Simulation summary

compound & symmetry & functional & result \\
\hline
tetragonal Zn3SeTe2 & I-4m2, tetragonal & DFT-PBE & cell volume (12 atoms) 337.5 Å³ \\
trigonal MgYAlPb2 & P3m1, trigonal & DFT-PBEsol & cell volume (5 atoms) 133.4 Å³; volume per atom 26.69 Å³ \\
orthorhombic NdCuZn & Pnma, orthorhombic & DFT (r2SCAN) & cell volume 238.1 Å³; number of formula units Z 4 \\
CuAu-ordered InAlAs2 & - & PET-OMat-S (machine-learned potential) & cell volume 105.5 Å³; number of formula units Z 1 \\
orthorhombic Sc2SiGeO7 & Imma, orthorhombic & WC & cell volume 423.6 Å³; number of atoms in the cell 44; volume per atom 9.627 Å³ \\
tetragonal ordered Ti0.5Hf0.5 & P4/mmm, tetragonal & r2SCAN-L & cell volume (2 atoms) 39.44 Å³ \\
YbGe2 & P6/mmm & DFT (r2SCAN) & cell volume 64.62 Å³; number of atoms in the cell 3 \\
hexagonal indium & P6/mmm, hexagonal & MACE-MPA-0 (machine-learned potential) & cell volume 28.05 Å³; number of atoms in the cell 1; volume per atom 28.05 Å³ \\
Li13Zn11N12 & P1 & DFT-PBEsol & cell volume 340.2 Å³; number of atoms in the cell 36; volume per atom 9.450 Å³ \\
tetragonal SrB2C2 & I4/mcm, tetragonal & GAM & cell volume 239.2 Å³; number of atoms in the cell 20 \\
hexagonal mercury telluride & P6_422, hexagonal & DFT-PBEsol & cell volume (6 atoms) 184.5 Å³; volume per atom 30.76 Å³ \\
Al8As5Sb3 & R3m & DFT-PBEsol & cell volume (hexagonal axes) 1206 Å³; number of atoms in the cell 48 \\
tetragonal ordered Hf0.2Ti0.8C & I4/mmm, tetragonal & DFT (r2SCAN) & cell volume (20 atoms) 213.2 Å³ \\
trigonal K4Te2(CO3) & P-3m1, trigonal & DFT (r2SCAN) & cell volume (Z = 2) 538.8 Å³ \\
Ti3Nb3B4 & Amm2 & DFT (r2SCAN) & cell volume 243.0 Å³; number of formula units Z 2 \\
LiAlSiS4 & I-4 & r2SCAN+rVV10 & cell volume 284.9 Å³; number of formula units Z 2 \\